{"formula": "tetragonal Rb2UI2Cl4", "sg": "I4/mmm, no. 139", "xc": "hybrid DFT (HSE06)", "calculated smallest direct band-gap energy Eg,dir [eV]": 3.15}